Simulation summary

## Mg8RuIr7F48 [R-3, #148]
r²SCAN results
unit-cell volume (hexagonal axes, 192 atoms): 2392 Å³

## InGa3Sb4 [P-43m]
PET-OMat-S (machine-learned potential) results
cell volume: 253.0 Å³
number of atoms in the cell: 8